Calculated properties

We ran the RPA on the spins' coupling (on r2SCAN+U's orbitals) on CoC5H5O4NS·3H2O (space group P21) (remark: too small to rank the orders) and found that its E_AFM − E_FM (RPA) is 0.0 meV per magnetic atom.